| Crystal | Space group | System | Functional | Frequency below which heat is carried (50%) [cm-1] | Frequency below which heat is carried (90%) [cm-1] |
|---|---|---|---|---|---|
| Mg14NiMnO16 | Pmmm | 600 K | r2SCAN+U | 93 | 320 |